First-principles data

- LuRhAl intermetallic (space group Pnma): r2SCAN Drude plasma frequency in the a direction 3.9 eV, plasma energy ħω_p in the b direction 4.9 eV, c-axis plasma frequency 2.2 eV
- Zr3In intermetallic (space group Pm-3m): r2SCAN plasma energy ħω_p 3.8 eV, root mean square electron velocity on the Fermi surface 0.43 ×10⁶ m/s, density of states at the Fermi level for both spins 0.66 per eV per atom, electron–phonon mass-enhancement parameter λ 0.43, transport e-ph coupling strength (λtr) 0.43, phonon energy at 50% of the integrated transport EPC strength λtr 16 meV
- BaIrAl2 intermetallic (space group Cmcm): r2SCAN plasma energy ħω_p 3.6 eV, root mean square electron velocity on the Fermi surface 0.56 ×10⁶ m/s, density of states at the Fermi level for both spins 0.38 per eV per atom, electron–phonon mass-enhancement parameter λ 0.35, transport e-ph coupling strength (λtr) 0.34, phonon energy at 50% of the integrated transport EPC strength λtr 12 meV
- Sc5AsSe4 (space group Immm): r2SCAN Drude plasma frequency in the a direction 5.1 eV, plasma energy ħω_p in the b direction 5.5 eV, c-axis plasma frequency 5.1 eV
- SrIr2In2 intermetallic (space group I4/mmm): r2SCAN Drude plasma frequency in the a direction 4.1 eV, c-axis plasma frequency 5.0 eV
- MgNb2B6 (space group P6/mmm): r2SCAN Drude plasma frequency in the a direction 4.9 eV, c-axis plasma frequency 3.5 eV
- Zr2ZnN (space group Cmcm): r2SCAN plasma energy ħω_p 3.2 eV, root mean square electron velocity on the Fermi surface 0.35 ×10⁶ m/s, density of states at the Fermi level for both spins 0.49 per eV per atom, electron–phonon mass-enhancement parameter λ 0.64, transport e-ph coupling strength (λtr) 0.72, phonon energy at 50% of the integrated transport EPC strength λtr 19 meV
- BaIr2In9 (space group P6/mmm): PBEsol+SOC plasma energy ħω_p 2.5 eV, root mean square electron velocity on the Fermi surface 0.61 ×10⁶ m/s, density of states at the Fermi level for both spins 0.16 per eV per atom, electron–phonon mass-enhancement parameter λ 0.21, transport e-ph coupling strength (λtr) 0.22, phonon energy at 50% of the integrated transport EPC strength λtr 7.7 meV
- BaPt5 intermetallic (space group P6/mmm): PBEsol+SOC plasma energy ħω_p 3.7 eV, root mean square electron velocity on the Fermi surface 0.46 ×10⁶ m/s, logarithmic average phonon frequency ω_log 10 meV, ħω̄_2 12 meV, product λ⟨ω²⟩ of electron-phonon coupling strength and mean-square phonon energy 40 meV², phonon energy at which the cumulative electron-phonon coupling λ(ω) reaches half its total 10 meV
- zirconium platinum antimonide (Zr6PtSb2) (space group P-62m): PBEsol+SOC plasma energy ħω_p 3.2 eV, root mean square electron velocity on the Fermi surface 0.34 ×10⁶ m/s, density of states at the Fermi level for both spins 0.70 per eV per atom, electron–phonon mass-enhancement parameter λ 0.37, transport e-ph coupling strength (λtr) 0.40, phonon energy at 50% of the integrated transport EPC strength λtr 16 meV
- YIrSi3 (space group I4mm): PBEsol+SOC Drude plasma frequency in the a direction 3.9 eV, c-axis plasma frequency 3.9 eV
- Sc2AsTe (space group P63/mmc): PBEsol+SOC Drude plasma frequency in the a direction 4.0 eV, c-axis plasma frequency 1.2 eV
- L10 TiGa (space group P4/mmm): r2SCAN plasma energy ħω_p 5.1 eV, root mean square electron velocity on the Fermi surface 0.50 ×10⁶ m/s, logarithmic average phonon frequency ω_log 21 meV, ħω̄_2 24 meV, product λ⟨ω²⟩ of electron-phonon coupling strength and mean-square phonon energy 200 meV², phonon energy at which the cumulative electron-phonon coupling λ(ω) reaches half its total 22 meV
- ScCo2Si2 (space group I4/mmm): r2SCAN plasma energy ħω_p 4.1 eV, root mean square electron velocity on the Fermi surface 0.47 ×10⁶ m/s, density of states at the Fermi level for both spins 0.40 per eV per atom, electron–phonon mass-enhancement parameter λ 0.20, transport e-ph coupling strength (λtr) 0.22, phonon energy at 50% of the integrated transport EPC strength λtr 24 meV
- hafnium zinc antimonide (Hf5ZnSb3) (space group P63/mcm): PBEsol+SOC plasma energy ħω_p 2.2 eV, root mean square electron velocity on the Fermi surface 0.30 ×10⁶ m/s, density of states at the Fermi level for both spins 0.42 per eV per atom, electron–phonon mass-enhancement parameter λ 0.26, transport e-ph coupling strength (λtr) 0.27, phonon energy at 50% of the integrated transport EPC strength λtr 12 meV